## LiMg₂InSe₄ in Pmn2₁, vacant selenium site, site multiplicity 4, Wyckoff letter b, coordinates 0.25, 0.33, 0.12
r²SCAN+rVV10 with HSE06 band edges results
remark: further charges may be stable
trap level E_t − E_v (2+/0): 1.33 eV
trap depth E_c − E_t (2+/0): 1.78 eV

## SrPbTe₂ in P4/mmm
r²SCAN shifted to the HSE06 gap + SOC results
RI (long-wavelength limit): 3.90
high-frequency dielectric constant ε_∞: 15.2
optical constant n at 589 nm: 4.33
optical birefringence (λ → ∞): 0.244
Δn at 589 nm: 0.010
direct-transition absorption onset at α = 1 × 10⁴ cm⁻¹: 0.65 eV

## CdCr₂SnO₆ in R3
r2SCAN results
compression modulus: 192 GPa

## ordered Rb₀.₅Li₁.₅S in C2/m, +2.25% (100) biaxial strain, out-of-plane dimension fixed
PET-MAD-S 1.6 (machine-learned potential) results
strain-induced change in total energy: 3.703 meV/atom
average in-plane stress (tensile positive): 1.222 GPa

## SrCaY₂In₄ in R-3m
r2SCAN results
yttrium 4d occupation number per atom: 2.0
yttrium 4d band centre (filled states only, Fermi level at zero): -1.99 eV
indium 5s occupation number per atom: 1.4
indium 5s band centre (filled states only, Fermi level at zero): -5.59 eV
indium 5p occupation number per atom: 2.5
indium 5p band centre (filled states only, Fermi level at zero): -1.82 eV

## MgTl₂Se₄ in R-3m
SOGGA11-X results
theoretical minimum direct band gap: 2.314 eV

## hexagonal Y₂O₂S
AFQMC on cohesion (with the RPA's size correction) results
E_coh (AFQMC): 7.00 eV atom⁻¹
correlation share of E_coh: 28 %

## jeppeite (K2Ti6O13) in C2/m, at 300 K
r2SCAN results
100 × F_cubic/F_harmonic at classical thermal displacements: 14
four-phonon share of heat-carrying phonon scattering in per cent: 7
Wigner coherence term as a percentage of total κ_L: 17

## CdBeSe₂ in Pna2₁
HSE06 results
theoretical energy gap: 2.9 eV

## MoSeS in P-3m1
r²SCAN+rVV10 and r²SCAN results
dimensionless Fröhlich coupling strength for electrons: 0.022
polaron binding energy for electrons: 0.75 meV
conduction-band polaron mass: 0.69 m0
hole Fröhlich parameter α_h: 0.026
stabilisation energy of the hole polaron: 0.90 meV
polaronic hole mass: 0.96 m0

## HoBiS₃ in R3c
r²SCAN+rVV10 results
calculated density: 6.04 g/cm^3
energy above the convex hull of competing phases: 45 meV/atom

## Pd₂GaAl₂ in P-3m1
r2SCAN results
unscreened Drude plasma energy: 6.00 eV
unscreened plasma energy (minimum over polarisation directions): 4.72 eV
lowest-energy plasmon: 16.47 eV
localised surface plasmon Q factor (−ε_1/ε_2) for 633 nm light: 0.26
total solar absorptance of an opaque surface: 41 %
luminous transmittance T_lum for a 10 nm thin film: 31 %